Calculated properties

We ran r²SCAN+SOC on conduction electrons in RbBO$_2$ (space group R-3c) and found that its peak τ-scaled power factor σS²/τ at room temperature is 3.1 ×10¹⁰ W/(m K² s), its peak τ-scaled power factor σS²/τ at 600 K is 8.7 ×10¹⁰ W/(m K² s) and its peak τ-scaled power factor σS²/τ at 900 K is 16 ×10¹⁰ W/(m K² s). We ran PBEsol+D3(BJ) on neutral P on the Al site (site 2 of 7) in Al$_7$P$_5$As$_2$ (space group Cm) (supercell of 42 atoms) and found that its theoretical largest energy gap near the Fermi level is 0.987 eV and its theoretical energy gap between occupied and unoccupied states is 0.100 eV. We ran hybrid DFT (HSE06) on the (001) surface of Ag2Ga2TeSe3 (space group C2) (ending in Ag over Te, from the bulk band edges) and found that its surface electron affinity χ is 4.20 eV. We ran DFT (r2SCAN) on Hf$_2$ON$_2$ (space group P1) and found that its energy above the convex hull is 1 meV/atom, its cohesive energy (E$_{coh}$) is 7.50 eV per atom, its density is 10.5 g/cm³ and its E$_{form}$ (SOC) is -2.463 eV per atom. We ran r²SCAN+rVV10 on Na2HgIn2Br6 (space group C2/m) and found that its m$_e$* along b is 0.50 mₑ, its m$_e$* (⊥ bc) is 0.58 mₑ and its conduction-band effective mass along c is 0.78 mₑ. When Sn$_3$Cu$_2$SiN$_4$ (space group P-42$_1$m) is calculated with r²SCAN+rVV10, the density is 5.22 g/cm³, the formation energy with respect to competing phases is 121 meV/atom, the cohesive energy (E$_{coh}$) is 4.48 eV per atom and the density of states at the Fermi level is 0.20 per eV per atom. When an O-on-S substitution in InS (space group R3m) (3a site at x = 0, y = 0, z = 0.5, growth conditions giving the lowest defect formation energy) is calculated with r²SCAN+rVV10 with HSE06 band edges, the formation energy (charge 0, Fermi level at VBM) is 0.75 eV and the formation energy (charge -1, Fermi level at VBM) is 2.95 eV. We ran DFT (r2SCAN) on Al$_2$PtSc$_6$ (space group P-62m) and found that its min. optical phonon freq. at Γ (imag. as negative) is 80.82 cm⁻¹.